First-principles data

crystal & space group & functional & remark & result \\
\hline
DyCuCd & P-62m & r²SCAN & - & states at Fermi level 0.59 per eV per atom; unenhanced Sommerfeld coefficient 4.20 mJ/(mol K²); density 9.16 g/cm³ \\
HoCr$_{6}$Ge$_{6}$ & Amm2, No. 38 & r²SCAN & - & states at Fermi level 0.32 per eV per atom; unenhanced Sommerfeld coefficient 9.8 mJ/(mol K²); density 7.43 g/cm³; net moment without 4f moments 0.00 μB per formula unit \\
SrCo3Pd4O12 & Im-3 & r2SCAN+U & - & states at Fermi level 0.35 per eV per atom; unenhanced Sommerfeld coefficient 16.8 mJ/(mol K²); density 6.85 g/cm³ \\
SmZnTl & P6$_{3}$/mmc, No. 194 & r²SCAN & 4f levels left out & states at Fermi level 0.42 per eV per atom; unenhanced Sommerfeld coefficient 2.97 mJ/(mol K²); density 9.74 g/cm³; states at Fermi level with spin-orbit coupling 0.42 per eV per atom \\
glassy W$_{0.71}$Mg$_{0.29}$ & - & r²SCAN & a learned potential made the glass; the alloy has partly unmixed; some cells are partly ordered & states at Fermi level 0.60 per eV per atom; bare Sommerfeld coefficient 1.7 ×10⁻⁴ k_B/K per atom \\
SmRu$_{2}$ & Fd$\bar{3}$m, No. 227 & r²SCAN & - & states at Fermi level 0.88 per eV per atom; unenhanced Sommerfeld coefficient 6.24 mJ/(mol K²); density 10.77 g/cm³; net moment without 4f moments 0.32 μB per formula unit \\
Ni-B-W glass (40 at.% B and 10 at.% W, balance Ni) & - & r²SCAN & a learned potential made the glass & states at Fermi level 0.46 per eV per atom; bare Sommerfeld coefficient 1.3 ×10⁻⁴ k_B/K per atom \\
glassy Mo$_{0.68}$Ta$_{0.26}$Si$_{0.06}$ & - & r²SCAN & a learned potential made the glass; some cells are partly ordered & states at Fermi level 0.78 per eV per atom; bare Sommerfeld coefficient 2.2 ×10⁻⁴ k_B/K per atom \\
glassy W$_{0.3}$Ni$_{0.25}$P$_{0.25}$Ta$_{0.2}$ & - & r²SCAN & a learned potential made the glass & states at Fermi level 0.54 per eV per atom; bare Sommerfeld coefficient 1.6 ×10⁻⁴ k_B/K per atom \\
amorphous Mo54B30Ti10W6 & - & r²SCAN & a learned potential made the glass & states at Fermi level 0.55 per eV per atom; bare Sommerfeld coefficient 1.6 ×10⁻⁴ k_B/K per atom \\
Ce$_{6}$WO$_{12}$ & R$\bar{3}$, No. 148 & r2SCAN+U & - & states at Fermi level 0.96 per eV per atom; unenhanced Sommerfeld coefficient 43.1 mJ/(mol K²); density 6.98 g/cm³; states at Fermi level with spin-orbit coupling 0.97 per eV per atom \\
glassy Mo-Ni (50 at.% Ni, balance Mo) & - & r²SCAN & a learned potential made the glass; some cells are partly ordered & states at Fermi level 0.94 per eV per atom; bare Sommerfeld coefficient 2.6 ×10⁻⁴ k_B/K per atom \\